Calculated properties

Within SevenNet-l3i5+D3(BJ) (machine-learned potential), ordered HfTe0.5Se0.5S4 (space group P-1) is found to have an atomic volume of 21.1 A^3/atom.
Within r²SCAN, CaInGaF6 (space group P312) (remark: signs depend on the cell's orientation) is found to have a NLO coefficient d22 of 0.23 pm/V.
Ca4As2S (space group I-42d) was studied in GW (G0W0@r2SCAN), where its computed Eg equals 2.96 eV.
ZrS3 (zirconium trisulphide) (space group P21/m) was studied in r2SCAN+rVV10, where its average phonon frequency of the Zr atoms equals 191 cm⁻¹ and its average phonon frequency of the S atoms equals 257 cm⁻¹.